Simulation summary

Compound & Symmetry & System & Theory & Remark & Result \\
\hline
YbNi$_2$Si$_2$ & No. 139 & - & r²SCAN & - & net moment 0.00 μB per atom \\
MgHgSi$_2$P$_4$ & No. 82 & V$_{Mg}$ & r2SCAN with HSE06 band edges & further charges may be stable & unpaired electrons (charge +4) 0.00; unpaired electrons (charge +3) 1; unpaired electrons (charge -1) 1; unpaired electrons (charge -2) 0.00 \\